| formula | space group | case | theory | calculated bandgap [eV] | experiment |
|---|---|---|---|---|---|
| ordered In0.25Ga0.75As | Cm | (010) face, thickness t = 4.1 Å | PBEsol | 1.86 | In0.25Ga0.75As (alloy, F-43m): band gap 1.18 eV (film, strained on GaAs, optical measurement) |
| Al2GaNP2 | Cm | - | HSE06@PBE | 1.20 | - |
| sinoite (disilicon dinitride oxide) | - | - | LDA | 5.02 | - |
| antifluorite Na2S | Fm-3m | - | PBE0@PBE | 4.20 | - |
| rubidium fluorosulfite (RbSO2F) | P21/m | - | HSE06 | 5.80 | - |
| rock-salt ZnO | Fm-3m | - | GW (G₀W₀@LDA) | 2.63 | ZnO (P63mc): band gap 3.4 eV (298 K) |
| S3SnTl4 | P4/ncc | - | HSE06 | 0.80 | - |
| antifluorite lithium selenide | - | - | PBE+D3 | 3.39 | - |
| BeF6Ni | R-3 | - | HSE06 | 3.68 | - |
| 2H-silicon carbide | P63mc | - | PBE | 2.30 | band gap 3.2 eV (2H) |
| Mg5O6Zn | Amm2 | - | PBE | 2.29 | - |
| beryllium phosphorus nitride (BeP2N4) | I-4 | - | HSE06 | 4.40 | - |